DFT results

Task: estimate the DFT-r2SCAN result for Ba₂InRuO₆ (No. 225).
Answer: mean Bader charge on barium atoms 1.59 e, mean Bader charge on indium atoms 2.01 e, mean Bader charge on ruthenium atoms 2.12 e and mean Bader charge on oxygen atoms -1.22 e

Q: What does DFT-r2SCAN give for Nb₂Ir₂In (No. 127)?
A: The mean Bader charge on niobium atoms is 1.34 e, the mean Bader charge on iridium atoms is -1.40 e and the mean Bader charge on indium atoms is 0.12 e.

Task: estimate the r2SCAN+U result for NaFe(TeO3)2 (Pbca).
Answer: mean Bader charge on sodium atoms 0.90 e, mean Bader charge on iron atoms 1.97 e, mean Bader charge on tellurium atoms 2.36 e and mean Bader charge on oxygen atoms -1.26 e

Task: estimate the r2SCAN+rVV10 result for SrCaSb2As2 (Pm).
Answer: mean Bader charge on strontium atoms 1.40 e, mean Bader charge on calcium atoms 1.42 e, mean Bader charge on antimony atoms -0.54 e and mean Bader charge on arsenic atoms -0.87 e

Q: What does DFT-r2SCAN give for Zr₅TiZn₃ (No. 193)?
A: The mean Bader charge on zirconium atoms is 0.81 e, the mean Bader charge on titanium atoms is 0.48 e and the mean Bader charge on zinc atoms is -1.50 e.

Q: What does DFT-r2SCAN give for Ba3Zn2Ge3 (Cmcm)?
A: The mean Bader charge on barium atoms is 1.17 e, the mean Bader charge on zinc atoms is -0.10 e and the mean Bader charge on germanium atoms is -1.11 e.

Task: estimate the r2SCAN+rVV10 result for C16H26Cl2N2O16 (P-1).
Answer: mean Bader charge on carbon atoms 0.42 e, mean Bader charge on hydrogen atoms 0.26 e, mean Bader charge on oxygen atoms -1.13 e, mean Bader charge on nitrogen atoms -1.08 e and mean Bader charge on chlorine atoms 3.30 e

Q: What does r2SCAN+rVV10 give for Cs₃Rb₂Br₅ (No. 12)?
A: The mean Bader charge on cesium atoms is 0.83 e, the mean Bader charge on rubidium atoms is 0.84 e and the mean Bader charge on bromine atoms is -0.84 e.

Task: estimate the DFT-r2SCAN result for Sr₃In₂GeSi (No. 44).
Answer: mean Bader charge on strontium atoms 1.35 e, mean Bader charge on indium atoms -0.56 e, mean Bader charge on germanium atoms -1.47 e and mean Bader charge on silicon atoms -1.45 e

Q: What does DFT-r2SCAN give for K₂MgAu₄S₄ (No. 72)?
A: The mean Bader charge on potassium atoms is 0.84 e, the mean Bader charge on magnesium atoms is 1.68 e, the mean Bader charge on gold atoms is 0.01 e and the mean Bader charge on sulfur atoms is -0.85 e.

Task: estimate the DFT-r2SCAN result for Sr2AuZn7 (P-4m2).
Answer: mean Bader charge on strontium atoms 1.40 e, mean Bader charge on gold atoms -0.99 e and mean Bader charge on zinc atoms -0.26 e

Q: What does DFT-r2SCAN give for CsSnF3 (Pnma)?
A: The mean Bader charge on cesium atoms is 0.92 e, the mean Bader charge on tin atoms is 1.54 e and the mean Bader charge on fluorine atoms is -0.82 e.

Q: What does r2SCAN+rVV10 give for Y5GaTe4 (I4/m)?
A: The mean Bader charge on yttrium atoms is 1.65 e, the mean Bader charge on gallium atoms is -2.22 e and the mean Bader charge on tellurium atoms is -1.51 e.

Task: estimate the DFT-r2SCAN result for sillenite-type bismuth silicon oxide.
Answer: mean Bader charge on bismuth atoms 1.89 e, mean Bader charge on silicon atoms 3.28 e and mean Bader charge on oxygen atoms -1.30 e

Task: estimate the DFT-r2SCAN result for CoNi₆Pt₅ (No. 71).
Answer: mean Bader charge on cobalt atoms 0.45 e, mean Bader charge on nickel atoms 0.34 e and mean Bader charge on platinum atoms -0.50 e

Q: What does DFT-r2SCAN give for AuIn₇ (No. 225)?
A: The mean Bader charge on gold atoms is -0.72 e and the mean Bader charge on indium atoms is 0.10 e.

Task: estimate the DFT-r2SCAN result for SrAgZnF₆ (No. 15).
Answer: mean Bader charge on silver atoms 1.26 e, mean Bader charge on strontium atoms 1.75 e, mean Bader charge on zinc atoms 1.51 e and mean Bader charge on fluorine atoms -0.75 e

Task: estimate the DFT-r2SCAN result for CsMgPdF₅ (No. 74).
Answer: mean Bader charge on cesium atoms 0.94 e, mean Bader charge on magnesium atoms 1.80 e, mean Bader charge on palladium atoms 1.11 e and mean Bader charge on fluorine atoms -0.77 e

Task: estimate the r2SCAN+U result for Na₂Cu₇O₂(SeO₃)₄Cl₄ (No. 2).
Answer: mean Bader charge on sodium atoms 0.89 e, mean Bader charge on copper atoms 1.20 e, mean Bader charge on selenium atoms 2.09 e, mean Bader charge on chlorine atoms -0.65 e and mean Bader charge on oxygen atoms -1.14 e

Task: estimate the DFT-r2SCAN result for Y2Ir5SnSi2 (P4/mbm).
Answer: mean Bader charge on yttrium atoms 1.81 e, mean Bader charge on iridium atoms -1.30 e, mean Bader charge on tin atoms 0.71 e and mean Bader charge on silicon atoms 1.08 e

Task: estimate the DFT-r2SCAN result for Sr₂AlIrO₆ (No. 225).
Answer: mean Bader charge on strontium atoms 1.63 e, mean Bader charge on aluminum atoms 2.61 e, mean Bader charge on iridium atoms 2.01 e and mean Bader charge on oxygen atoms -1.31 e

Task: estimate the r2SCAN+rVV10 result for La₆Ge₂TeSe₃ (No. 12).
Answer: mean Bader charge on lanthanum atoms 1.57 e, mean Bader charge on germanium atoms -1.90 e, mean Bader charge on tellurium atoms -1.36 e and mean Bader charge on selenium atoms -1.43 e

Task: estimate the DFT-r2SCAN result for SrCo₂Si (No. 194).
Answer: mean Bader charge on strontium atoms 1.34 e, mean Bader charge on cobalt atoms -0.40 e and mean Bader charge on silicon atoms -0.54 e

Q: What does DFT-r2SCAN give for Cm₄Si₃S₁₂ (No. 161)?
A: The average Bader charge of Cm is 1.92 e, the mean Bader charge on silicon atoms is 2.70 e and the mean Bader charge on sulfur atoms is -1.32 e.

Q: What does r2SCAN+rVV10 give for K₃Po₂ (No. 15)?
A: The mean Bader charge on potassium atoms is 0.76 e and the mean Bader charge on polonium atoms is -1.14 e.

Task: estimate the r2SCAN+rVV10 result for CsPuGeSe₃ (No. 11).
Answer: mean Bader charge on cesium atoms 0.80 e, mean Bader charge on plutonium atoms 1.72 e, mean Bader charge on germanium atoms 0.58 e and mean Bader charge on selenium atoms -1.03 e

Task: estimate the DFT-r2SCAN result for AgPdF6 (Cc).
Answer: mean Bader charge on silver atoms 1.36 e, mean Bader charge on palladium atoms 1.90 e and mean Bader charge on fluorine atoms -0.54 e

Q: What does r2SCAN+U give for LuPuO₄ (No. 123)?
A: The mean Bader charge on lutetium atoms is 2.25 e, the mean Bader charge on plutonium atoms is 2.64 e and the mean Bader charge on oxygen atoms is -1.22 e.

Task: estimate the r2SCAN+rVV10 result for FrHgCmSe₃ (No. 63).
Answer: mean Bader charge on francium atoms 0.82 e, mean Bader charge on mercury atoms 0.24 e, average Bader charge of Cm 1.78 e and mean Bader charge on selenium atoms -0.95 e

Q: What does DFT-r2SCAN give for La2PuTaN5 (Cmc21)?
A: The mean Bader charge on lanthanum atoms is 1.90 e, the mean Bader charge on plutonium atoms is 1.99 e, the mean Bader charge on tantalum atoms is 2.41 e and the mean Bader charge on nitrogen atoms is -1.64 e.

Task: estimate the DFT-r2SCAN result for La₂Pd₂Si (No. 15).
Answer: mean Bader charge on lanthanum atoms 1.40 e, mean Bader charge on palladium atoms -0.99 e and mean Bader charge on silicon atoms -0.82 e

Q: What does r2SCAN+U+rVV10 give for Tl₃Mn₂Cl₇ (No. 139)?
A: The mean Bader charge on thallium atoms is 0.79 e, the mean Bader charge on manganese atoms is 1.46 e and the mean Bader charge on chlorine atoms is -0.75 e.